Calculated properties

1. wurtzite AlN (P63mc), Ca on Al's site next to a vacancy of Al: r2SCAN (remark: Ca_Al–v_Al can rearrange into a lower defect; v_Al can rearrange into a lower defect) binding energy of the complex for $\mathrm{Ca_{Al}}$′ + $\mathrm{Vac_{Al}}$′ ⇌ ($\mathrm{Ca_{Al}}$-$\mathrm{Vac_{Al}}$)′′ (energy cost of separating the pair) -0.10 eV, binding energy of the complex for $\mathrm{Ca_{Al}}$′ + $\mathrm{Vac_{Al}}$′′ ⇌ ($\mathrm{Ca_{Al}}$-$\mathrm{Vac_{Al}}$)′′′ (energy cost of separating the pair) -0.34 eV
2. β-Si3N4 (P63/m), B on Si's site next to P on Si's site: HSE06 (remark: some electrons of B_Si–P_Si(-4) may be the host's own; B_Si–P_Si(-4) may not be converged; some electrons of P_Si(-3) may be the host's own) binding energy of the complex for Fermi level at the conduction band minimum (energy cost of separating the pair) -1.34 eV